Calculated properties

When Hg6S5Se (P3m1) is calculated with PET-MAD-S 1.6 (machine-learned potential), the cell volume is 320.7 Å³ and the number of formula units Z is 1.
When ScIr2PdB (P4/mmm) is calculated with r²SCAN, the cell volume (5 atoms) is 70.95 Å³.
When CoPtAl2 (Fm-3m) is calculated with r²SCAN, the cell volume (Z = 4) is 210.9 Å³.
We ran r²SCAN on YSc2 (R-3m) and found that its cell volume (hexagonal axes) is 247.1 Å³ and its number of atoms in the cell is 9.
We ran B1WC on InAlB2N4 (I-42m) and found that its cell volume is 141.6 Å³ and its number of formula units Z is 2.
We ran r²SCAN+SOC on TiGeSi (Cmmm) and found that its cell volume is 181.1 Å³ and its number of formula units Z is 4.
We ran GGA-PBEsol on CaMg3Te8 (R-3) and found that its cell volume (hexagonal axes) is 1077 Å³, its number of atoms in the cell is 36 and its volume per atom is 29.92 Å³.
When alpha-bismuth monobromide is calculated with r²SCAN+rVV10, the cell volume is 1109 Å³ and the number of formula units Z is 16.
We ran PET-OMAD-S+D3(BJ) (machine-learned potential) on SnMgO2 (P4mm) and found that its cell volume (4 atoms) is 63.12 Å³.
We ran PET-OMat-S (machine-learned potential) on ordered CrTa0.5Nb0.5C2 (Cmmm) and found that its cell volume (16 atoms) is 165.0 Å³ and its volume per atom is 10.31 Å³.
We ran r²SCAN on MgAu4Al (C2/m) and found that its cell volume (Z = 2) is 203.2 Å³ and its volume per atom is 16.93 Å³.
When Ba2TiNbO6 (P4/mmm) is calculated with GGA-PBEsol, the cell volume (10 atoms) is 130.4 Å³ and the volume per atom is 13.04 Å³.
We ran r²SCAN+rVV10 on cubic perovskite strontium lithium hydride and found that its cell volume (Z = 1) is 54.05 Å³.
We ran r²SCAN+rVV10 on BaZrTe3 (Pnma) and found that its cell volume (20 atoms) is 670.4 Å³ and its volume per atom is 33.52 Å³.
When CsAgBr2 (Cmcm) is calculated with r²SCAN+rVV10, the cell volume is 528.6 Å³, the number of atoms in the cell is 16 and the volume per atom is 33.04 Å³.
We ran r²SCAN on Li4Cu2Ga13 (R3m) and found that its cell volume (hexagonal axes) is 1047 Å³, its number of atoms in the cell is 57 and its volume per atom is 18.37 Å³.
We ran r²SCAN+U on K2NaMoF6 (Fm-3m) and found that its cell volume (40 atoms) is 613.6 Å³ and its volume per atom is 15.34 Å³.
We ran PET-MAD-S 1.6 (machine-learned potential) on Ti3Si5Ge (C2) and found that its cell volume is 254.9 Å³ and its number of formula units Z is 2.
When Li2MnV3O8 (P63mc) is calculated with MACE-MPA-0 (machine-learned potential), the cell volume (Z = 2) is 305.4 Å³.
We ran optB88-vdW on lanthanum oxyfluoride (F-43m) and found that its cell volume (Z = 4) is 191.8 Å³.
We ran LDA on RbGaTe2 (I4/mcm) and found that its cell volume is 499.4 Å³ and its number of atoms in the cell is 16.
When calcium fluoride (Fm-3m) is calculated with PET-OMat-S (machine-learned potential), the cell volume is 167.9 Å³, the number of atoms in the cell is 12 and the volume per atom is 13.99 Å³.
When CsLa2CuSe6 (C2/m) is calculated with r²SCAN+rVV10, the cell volume is 1186 Å³ and the number of atoms in the cell is 40.
We ran r²SCAN+D3(BJ) on Rb2NaLi3H6 (C2) and found that its cell volume (24 atoms) is 335.2 Å³.
We ran HSE on Pr7MoNi8Bi8 (F-43m) and found that its cell volume (96 atoms) is 2268 Å³.
We ran r²SCAN+rVV10 on Ba8As2Se5 (I4/mmm) and found that its cell volume (30 atoms) is 1169 Å³.
When C14H14B2N2O12Pt (P-1) is calculated with r²SCAN+rVV10, the cell volume (45 atoms) is 428.8 Å³.
When TlBa15W7TcO40 (Cm) is calculated with HSE, the cell volume (Z = 2) is 1972 Å³ and the volume per atom is 15.41 Å³.
When HfTiGe (Ima2) is calculated with GGA-PBEsol, the cell volume (Z = 4) is 208.3 Å³.
We ran r²SCAN+rVV10 on LaBi2 (Cmmm) and found that its cell volume is 382.3 Å³, its number of formula units Z is 4 and its volume per atom is 31.86 Å³.
We ran r²SCAN on Pt2Ti3Mo2N4 (P-3m1) and found that its cell volume (Z = 1) is 124.1 Å³.
When Sr2CdTeO6 (Fm-3m) is calculated with mBEEF, the cell volume is 565.4 Å³ and the number of formula units Z is 4.